Computed values

Within r²SCAN+rVV10, the (0001) facet of ditin trioxide (R3̄) is found to have a surface electron affinity at the semilocal level of 2.69 eV and a surface ionisation energy I at the semilocal level of 5.42 eV. Within r²SCAN+rVV10, the (21-34) surface of Lu3AlO6 (R-3) (remark: about 0.3 eV less on a face of like energy) is found to have a surface electron affinity at the semilocal level of 0.66 eV and a surface ionisation energy I at the semilocal level of 5.54 eV.